{"formula": "CuLaMg", "sg": "P-62m", "case": "(21-30) face", "xc": "r2SCAN meta-GGA", "surface formation energy [J m-2]": 0.98}
{"formula": "LaNiZn2", "sg": "Cmcm", "xc": "r2SCAN meta-GGA", "remark": "metallic, and in good metals electrons carry most of the heat", "B/G": 2.63, "longitudinal sound velocity [km s⁻¹]": 3.99, "transverse sound velocity [km s⁻¹]": 2.01, "average sound velocity [km s⁻¹]": 2.25, "Debye temperature [K]": 254, "theoretical minimum κL [W/(m K)]": 0.64}
{"formula": "tetragonal pentamolybdenum trisilicide", "sg": "I4/mcm", "case": "P in dilute solid solution", "xc": "r2SCAN meta-GGA", "remark": "it replaces Si", "dissolution enthalpy under solute-saturated conditions [eV]": 0.52, "ΔV [Å³ per solute atom]": -1.4}
{"formula": "Co2YZr2", "sg": "I4/mmm", "xc": "r2SCAN meta-GGA", "average volume per atom [Å3/atom]": 19.6}
{"formula": "Ca6O8Pd", "sg": "Fm-3m", "case": "at 600 K", "xc": "r2SCAN meta-GGA", "lattice thermal conductivity [W/(m K)]": 6.0, "phonon thermal conductivity of the isotopically pure crystal [W/(m K)]": 6.1, "lattice thermal conductivity κL for 100 nm grains [W/(m K)]": 4.3, "lattice thermal diffusivity [mm²/s]": 2.1, "CV/V [MJ/(m³ K)]": 2.80, "heat-capacity-weighted mean anharmonic linewidth relative to frequency (%)": 3.1}
{"formula": "Ba2C2F3O6Y", "sg": "Pbcn", "xc": "r2SCAN meta-GGA", "c-axis electron effective mass [m0]": 2.0, "effective mass of electrons along the crystallographic b axis [m0]": 5.2, "effective electron mass in the a direction [m0]": 17}
{"formula": "AsIO5", "sg": "Cc", "xc": "r2SCAN meta-GGA", "me* [m0]": 0.76}
{"formula": "Ba2AuAs", "sg": "R-3m", "xc": "GGA-PBEsol", "computed minimum direct band gap [eV]": 0.577}
{"formula": "MnFeP2", "sg": "Pmc21", "xc": "r2SCAN meta-GGA", "mean atoms-in-molecules (AIM) charge on Mn [e]": 0.70, "mean atoms-in-molecules (AIM) charge on Fe [e]": 0.43, "mean atoms-in-molecules (AIM) charge on P [e]": -0.57}
{"formula": "As8Ho5InO32Tl2", "sg": "Pmm2", "xc": "HSE06 hybrid DFT", "remark": "4f levels left out", "computed electronic band gap [eV]": 3.91}
{"formula": "Br6MgMnTl2", "sg": "P21/c", "xc": "r²SCAN+U+rVV10", "Vzz at the Tl nucleus [×10²¹ V/m²]": 3.75, "electric field gradient asymmetry η at the thallium nucleus": 0.94, "Vzz at the Mg nucleus [×10²¹ V/m²]": -0.119, "electric field gradient asymmetry η at the magnesium nucleus": 0.56, "magnitude of the Mg quadrupole coupling constant [MHz]": 0.573, "highest nuclear quadrupole resonance frequency of magnesium [MHz]": 0.163}
{"formula": "tetragonal silver indium sulfide", "case": "Al incorporated on the In sublattice (Al_In), 1 in 8", "xc": "PET-OMat-S (machine-learned potential)", "substitutional energy [eV]": -1.23}
{"formula": "In5PAs4", "sg": "I-4m2", "xc": "GGA-PBEsol", "minimum optical phonon frequency ω_min at the Γ point (imaginary modes negative) [cm-1]": 42.56}
{"formula": "CaCu2Sn2", "sg": "C2/m", "case": "-1.5% uniaxial strain along [001], other dimensions held", "xc": "GGA-PBEsol", "minimum optical phonon frequency ω_min at the Γ point (imaginary modes negative) [cm-1]": 97.23}
{"formula": "CsRb(N3)2", "sg": "I422", "xc": "r2SCAN meta-GGA", "hole eff. mass (ab plane) [m0]": 2.9, "c-axis hole effective mass [m0]": 21}
{"formula": "Li5TlO4", "sg": "P42/nmc", "case": "Li vacancy, site 4d at 0.25 0.25 0.15", "xc": "r²SCAN with HSE06 band edges", "remark": "further charges may be stable", "trap level Et − Ev (0/1-) [eV]": 1.11, "trap depth Ec − Et (0/1-) [eV]": 2.19}
{"formula": "AgNi3SbSn2", "sg": "Cm", "case": "-1.5% biaxial strain in the (100) plane", "xc": "optB86b-vdW", "electronic density of states near the Fermi level (within about 0.2 eV) [states/eV per atom]": 0.478}
{"formula": "As2BaCaMg", "sg": "Cmc21", "case": "free holes", "xc": "r²SCAN + SOC", "remark": "The undoped crystal's own electrons and holes change the coefficient by 10 μV/K or more up to 10¹⁸ per cm³ at 900 K, and the second set's often at heavier doping and lower temperature too. Those values hang on the gap, and on giving electrons and holes the same relaxation time. r2SCAN usually makes a gap too narrow. HSE06 gives these bands a gap of 1.19 eV", "thermopower at 300 K for a doping level of 1e+18 cm⁻³ [μV/K]": 410, "thermopower at 300 K for a doping level of 1e+19 cm⁻³ [μV/K]": 221, "thermopower at 300 K for a doping level of 1e+20 cm⁻³ [μV/K]": 84, "thermopower at 300 K for a doping level of 1e+21 cm⁻³ [μV/K]": 29}
{"formula": "Co16PtSi15", "sg": "Fm-3m", "case": "(111) surface", "xc": "r2SCAN meta-GGA", "surface formation energy [J m-2]": 1.48}
{"formula": "Cu3AsS4", "sg": "P-43m", "case": "+2% uniaxial strain along [110]", "xc": "PET-OMat-S (machine-learned potential)", "minimum optical phonon frequency ω_min at the Γ point (imaginary modes negative) [cm-1]": 74.32}
{"formula": "Ge2LaY", "sg": "Pmc21", "xc": "r2SCAN meta-GGA", "G [GPa]": 47.8, "E-modulus [GPa]": 118, "transverse contraction ratio": 0.24, "ρ_calc [g/cm³]": 6.20, "K [GPa]": 75.3, "universal anisotropy factor AU": 0.32}
{"formula": "SrSi7P10", "sg": "P1", "case": "interstitial P, in the growth that favours it most", "xc": "r²SCAN with HSE06 band edges", "remark": "further charges may be stable", "E_f(q = +3, EF = E_VBM) [eV]": -1.16, "E_f(q = +2, EF = E_VBM) [eV]": 0.01, "E_f(q = +1, EF = E_VBM) [eV]": 0.30, "E_f(q = 0, EF = E_VBM) [eV]": 1.64, "E_f(q = -1, EF = E_VBM) [eV]": 3.63}
{"formula": "P6222 TaGe2(10-10) on a P-4m2 AlGaAs2(100) [zincblende (110)] substrate", "xc": "r²SCAN+rVV10", "remark": "this method failed a lab check: work of separation", "work of separation [J m-2]": 1.48}
{"formula": "ordered In0.5Al0.5CrO3", "sg": "R3", "case": "at 600 K", "xc": "r²SCAN+U", "phonon frequency below which 50% of the heat is carried for a grain size of 100 nm [cm-1]": 98, "phonon frequency below which 90% of the heat is carried for a grain size of 100 nm [cm-1]": 303}
{"formula": "AlIrLa", "sg": "Pbcm", "xc": "r2SCAN meta-GGA", "electronic density of states at the Fermi level N(EF) [per eV per atom]": 0.45}
{"formula": "bcc mercury", "xc": "r2SCAN meta-GGA", "plasma frequency [eV]": 4.96, "Fermi velocity vF (rms) [×10⁵ m/s]": 11.7, "ρ0 × λ [×10⁻¹⁶ Ω m²]": 24.3}
{"formula": "InNaSe3Zr", "sg": "P21/m", "case": "on the lattice of AgInZrSe3", "xc": "HSE06 hybrid DFT", "computed minimum direct band gap [eV]": 1.242}
{"formula": "Hf2La3N3O4", "sg": "Imm2", "xc": "r2SCAN meta-GGA", "average volume per atom [Å3/atom]": 15.1}
{"formula": "S4SnZn2", "sg": "I-42m", "xc": "r2SCAN meta-GGA", "largest linear electro-optic coefficient [pm/V]": 4.00, "maximum electro-optic figure of merit n³r [pm/V]": 53.7, "highest n³r normalized by the relative permittivity in the field direction [pm/V]": 6.21}
{"formula": "B2K2S7", "sg": "C2/c", "xc": "r²SCAN + SOC", "spin splitting ΔEVB [meV]": 0.00, "linear spin-splitting coefficient for holes [eV Å]": 0.00, "CB spin splitting [meV]": 0.00, "spin-splitting coefficient αCB [eV Å]": 0.00}
{"formula": "Sc5Cu2Sb", "sg": "I4/mcm", "xc": "r2SCAN meta-GGA", "Vzz at the Cu nucleus [×10²¹ V/m²]": 3.67, "electric field gradient asymmetry η at the copper nucleus": 0.05, "magnitude of the Cu quadrupole coupling constant [MHz]": 19.5, "highest nuclear quadrupole resonance frequency of copper [MHz]": 9.76, "Vzz at the Sb nucleus [×10²¹ V/m²]": -4.86, "electric field gradient asymmetry η at the antimony nucleus": 0.00}
{"formula": "CrInMgO4", "sg": "P4122", "xc": "r²SCAN+U", "rms thermal displacement of O atoms parallel to c at 298 K [Å]": 0.071, "O RMS displacement ⊥ c at 298 K [Å]": 0.070}